Na2Se2O7 (P-1) by DFT (r2SCAN) => unit cell volume 307.3 Å³, number of formula units Z 2